GGA-PBEsol run on Co3RuGeSi3 (R3, rhombohedral) (remark: another spin order may be lower) finished: total spin moment = 0.89 μB per formula unit
r²SCAN run on OsReTaTi (R-3m, rhombohedral) finished: total spin moment = 0.00 μB per formula unit
r2SCAN+rVV10 run on Bi6RhNi (Pmc21, orthorhombic) finished: total spin moment = 0.00 μB per formula unit
r²SCAN run on SbB3O6 (C2, monoclinic) finished: total spin moment = 0.00 μB per formula unit
r²SCAN run on Zr3O2 (R-3c, rhombohedral) finished: total spin moment = 0.00 μB per formula unit
r²SCAN run on Al4IrOs2 (I4/mmm, tetragonal) finished: total spin moment = 0.00 μB per formula unit
DFT-LDA run on BiPbPd5 (Cm, monoclinic) finished: total spin moment = 0.00 μB per formula unit
r²SCAN run on FeBi2O5 (P1, triclinic) finished: total spin moment = 0.00 μB per formula unit
r2SCAN+rVV10 run on Ag2AuTaTe4 (P-42m) finished: total spin moment = 0.00 μB per formula unit
GGA-PBE run on IrOs4Ta2TiB2 (P4/mbm, tetragonal) finished: total spin moment = 0.00 μB per formula unit
r²SCAN run on BaOsP2O8 (C2/m, monoclinic) finished: total spin moment = 0.00 μB per formula unit
r²SCAN run on rhombohedral YOCl finished: total spin moment = 0.00 μB per formula unit
r²SCAN run on Nb4GaGeC2 (P-6m2) finished: total spin moment = 0.00 μB per formula unit
r²SCAN run on Pd3Yb2Ge5 (Ibam, orthorhombic) finished: total spin moment = 0.00 μB per formula unit
r2SCAN+U+rVV10 run on VSnF4 (Pc, monoclinic) (remark: the magnetic order is undecided) finished: total spin moment = 2.07 μB per formula unit
r2SCAN+U run on Cr8Y7SrTe8O48 (P-1, triclinic) (remark: the magnetic order is undecided) finished: total spin moment = 11.00 μB per formula unit
r²SCAN run on NbZr2ScC4 (I4/mmm, tetragonal) finished: total spin moment = 0.00 μB per formula unit
r2SCAN+U run on RhCrFeO4 (Imma, orthorhombic) finished: total spin moment = 1.00 μB per formula unit
PBE+D3(BJ) run on WVS4 (P-6m2, hexagonal) (remark: another spin order may be lower) finished: total spin moment = 0.76 μB per formula unit
r2SCANh run on Ti2SnO6 (Pnnm) finished: total spin moment = 0.00 μB per formula unit
HSE run on EuBa3O4 (Pm-3m, cubic) (remark: another spin order may be lower) finished: total spin moment = 7.00 μB per formula unit
r²SCAN run on Sc3Si2 (P4/mbm, tetragonal) (remark: the magnetic order is undecided) finished: total spin moment = 0.6 μB per formula unit
r2SCAN+rVV10 run on AuAs2Te2 (R-3m, rhombohedral) finished: total spin moment = 0.00 μB per formula unit
r²SCAN run on NaMn2F6 (P321) (remark: another spin order may be lower) finished: total spin moment = 9.0 μB per formula unit